With optB86b-vdW, we obtain for PbBiO2F (P4/nmm, no. 129) a cell volume of 173.3 Å³ and a number of formula units Z of 2.

Calculations on Sc6GaN7 (C2/m) with DFT-PBEsol yield a cell volume of 305.8 Å³ and a number of formula units Z of 2.